Simulation summary

[hybrid DFT (HSE06)] BiCuPtS3 (P212121): theoretical energy band gap = 1.3 eV
[r2SCAN+rVV10] C11H12Cl2N2OS2 (P-1): hole mass mh at 15° off the b-axis = 4.8 m₀, hole eff. mass (19° from [01−1]) = 8.0 m₀, hole effective mass at 15° from the a* axis = 14 m₀
[r2SCAN+U] V3GaZn2O8 (R-3), at 300 K: a-axis lattice thermal conductivity of a single 100 nm grain = 9.6 W/(m K), b-axis lattice thermal conductivity of a single 100 nm grain = 9.6 W/(m K), lattice thermal conductivity κL of an individual 100 nm crystallite along the c axis = 10 W/(m K)
[r2SCAN+rVV10] C10H8N8Pt (C2/c): energy separation between the two highest valence bands = 0.00 eV